r²SCAN shifted to the HSE06 gap run on Pr2H4S (R-3m) (remark: 4f levels left out) finished: computed absorption edge offset above E_g = 0.14 eV, photon energy at which the direct absorption coefficient reaches 10 μm⁻¹ = 3.13 eV, direct contribution to the absorption coefficient at 589 nm = 0.00 per μm, ideal solar cell efficiency η (thickness L = 0.5 μm, direct absorption) = 16.8 %
r²SCAN shifted to the HSE06 gap run on KIrTeO6 (Imma) finished: computed absorption edge offset above E_g = 0.20 eV, photon energy at which the direct absorption coefficient reaches 10 μm⁻¹ = 1.87 eV, ideal solar cell efficiency η (thickness L = 0.5 μm, direct absorption) = 25.9 %